GGA-PBEsol predicts that Ga$_{2}$InSb$_{3}$ in I-4m2 has a volume of the conventional unit cell of 366.2 Å³, a number of formula units Z of 2 and a volume per atom of 30.52 Å³.
PET-OMAD-S (machine-learned potential) predicts that SnTa$_{2}$TiC$_{4}$ in R3m has a volume of the conventional unit cell (hexagonal axes) of 269.9 Å³ and a number of formula units Z of 3.
HSEsol predicts that BiAlBa$_{2}$O$_{6}$ in Fm-3m has a volume of the conventional unit cell of 517.4 Å³, a number of atoms in the cell of 40 and a volume per atom of 12.94 Å³.
GGA-PBEsol gives WNbO$_{5}$ in P4/nmm a volume of the conventional unit cell (14 atoms) of 196.4 Å³.
r2SCANh predicts that Ca2BiO2(AsO4) in Cmc21 has a volume of the conventional unit cell (Z = 4) of 585.2 Å³.
GGA-PBE gives PbI$_{2}$ in Cmcm a volume of the conventional unit cell of 1155 Å³ and a number of atoms in the cell of 24.
r2SCAN+rVV10 gives AgSrBaSb in F-43m a volume of the conventional unit cell of 527.8 Å³ and a number of formula units Z of 4.
r²SCAN predicts that Y$_{2}$BaO$_{4}$ in Fd-3m has a volume of the conventional unit cell of 987.8 Å³ and a number of formula units Z of 8.
optB88-vdW gives BaGe$_{2}$F$_{6}$ in Immm a volume of the conventional unit cell (Z = 2) of 290.4 Å³.
DFT-LDA predicts that Sn$_{5}$C$_{4}$Ge in Cm has a volume of the conventional unit cell of 342.7 Å³ and a number of formula units Z of 2.
HSE gives NaLi2Tl2Br5 in Cm a volume of the conventional unit cell (Z = 2) of 592.2 Å³.
SevenNet-l3i5 (machine-learned potential) predicts that Cd3Zn4Te7 in R3m has a volume of the conventional unit cell (hexagonal axes) of 1362 Å³, a number of atoms in the cell of 42 and a volume per atom of 32.42 Å³.
r²SCAN predicts that ScRu2CoGa4 in R-3m has a volume of the conventional unit cell (hexagonal axes) of 338.0 Å³ and a number of atoms in the cell of 24.
HSE predicts that BaCu2AlS4 in I-42m has a volume of the conventional unit cell (Z = 2) of 337.2 Å³.
GGA-PBEsol gives NbHf$_{2}$AlO$_{8}$ in I-4 a volume of the conventional unit cell of 250.3 Å³, a number of formula units Z of 2 and a volume per atom of 10.43 Å³.
r²SCAN gives IrBiCa$_{2}$O$_{6}$ in P2$_{1}$/c a volume of the conventional unit cell of 264.0 Å³ and a number of atoms in the cell of 20.